Computed values

PET-OMat-S (machine-learned potential) predicts that ZrTa2Ga9 (space group C2/m) has a unit cell volume (24 atoms) of 396.4 Å³ and a volume per atom of 16.52 Å³.
DFT-PBEsol gives CGeSi₆ (space group R3m, #160) a cell volume (hexagonal axes) of 420.6 Å³ and a number of atoms in the cell of 24.
PET-OMAD-S (machine-learned potential) predicts that VSi5C6 (space group P-4m2) has a unit cell volume (Z = 1) of 126.4 Å³.
rSCAN gives IrCu2 (space group P-3m1) a unit-cell volume (Z = 1) of 38.10 Å³ and a volume per atom of 12.70 Å³.
DFT-r2SCAN predicts that Zr2Zn2Al (space group I4/mmm) has a volume of the conventional unit cell (10 atoms) of 177.3 Å³.
DFT-PBEsol gives Zn₂Ir₃Y₃Mg (space group Amm2, #38) a unit cell volume of 340.7 Å³ and a number of formula units Z of 2.
r2SCAN+D3(BJ)-ATM predicts that Rh2ZnPdBi8 (space group Cmmm) has a cell volume V of 617.3 Å³ and a number of formula units Z of 2.
PET-OMat-S (machine-learned potential) predicts that NbW2RuC4 (space group Cmm2) has a volume of the unit cell (16 atoms) of 169.7 Å³.
r2SCAN+U predicts that Li₃MnSiO₇C (space group P2₁/m, #11) has a volume of the unit cell of 260.3 Å³, a number of atoms in the cell of 26 and a volume per atom of 10.01 Å³.
r2SCAN+rVV10 gives C13H11Cl3O2S4Zn (space group P-1) a volume of the unit cell of 894.2 Å³ and a number of atoms in the cell of 68.
DFT-r2SCAN gives NbRbB₂O₆ (space group Pmn2₁, #31) a conventional cell volume (Z = 2) of 281.4 Å³.
BLYP gives TiHfSi (space group P6̄2m, #189) a conventional cell volume (9 atoms) of 160.9 Å³.
r2SCAN+rVV10 predicts that BeGeAs2 (space group I-42d) has a volume of the unit cell (Z = 4) of 313.4 Å³.
DFT-PBEsol gives CoPd₅Si₂Ge (space group Amm2, #38) a cell volume V of 246.7 Å³ and a number of formula units Z of 2.
DFT-r2SCAN gives SnCuScSe₂Te (space group Cmcm, #63) a cell volume (24 atoms) of 577.4 Å³.
DFT-PBEsol gives Al₄CuMo (space group P4/mmm, #123) a unit cell volume (Z = 1) of 101.3 Å³.
r2SCAN+U predicts that CoLaO₃ (space group P2₁/m, #11) has a conventional cell volume of 256.0 Å³ and a number of atoms in the cell of 20.
DFT-r2SCAN gives Ti₂Zr₄BSb₂ (space group Amm2, #38) a volume of the conventional unit cell of 348.2 Å³ and a number of atoms in the cell of 18.
DFT-PBE gives SiP₂O₇ (space group Pa3̄, #205) a unit cell volume of 464.0 Å³ and a number of formula units Z of 4.
EAM (force field) predicts that Fe2PdNi (space group I4/mmm) has a conventional cell volume (8 atoms) of 99.76 Å³.
MS2 predicts that PbCsI₃ (space group Cmcm, #63) has a conventional cell volume (20 atoms) of 927.6 Å³.
GFN1-xTB (tight binding) predicts that Ge₃Si₆C (space group R3m, #160) has a unit cell volume (hexagonal axes) of 610.3 Å³, a number of atoms in the cell of 30 and a volume per atom of 20.34 Å³.
SG4 predicts that Cu₂GeS₃ (space group Imm2, #44) has a volume of the conventional unit cell of 214.5 Å³ and a number of formula units Z of 2.
DFT-r2SCAN gives PtAg (space group P-6m2) a unit cell volume (2 atoms) of 32.15 Å³.
DFT-PBEsol gives Ba2RhPd (space group R3m) a cell volume V (hexagonal axes) of 428.6 Å³ and a number of atoms in the cell of 12.
HISS gives LuY₂Fr₃S₆ (space group C2/m, #12) a unit cell volume of 700.9 Å³, a number of atoms in the cell of 24 and a volume per atom of 29.21 Å³.
DFT-r2SCAN gives Ir₄RhFe (space group Amm2, #38) a unit cell volume of 167.1 Å³ and a number of atoms in the cell of 12.
DFT-r2SCAN gives Cd₄Nb₅Ta (space group Cmmm, #65) a unit cell volume of 384.6 Å³ and a number of formula units Z of 2.
DFT-HSE06 gives MgAc₂Se₄ (space group Pnma, #62) a cell volume V of 970.5 Å³ and a number of formula units Z of 4.
DFT-PBEsol gives Ga₂Zn₄Sc (space group P2/m, #10) a conventional cell volume (Z = 1) of 110.9 Å³.
DFT-HSE06 gives AgTiF6 (space group P-1) a unit cell volume (8 atoms) of 126.1 Å³ and a volume per atom of 15.76 Å³.
AM05 gives TaSTe (space group F4̄3m, #216) a volume of the conventional unit cell (48 atoms) of 1149 Å³.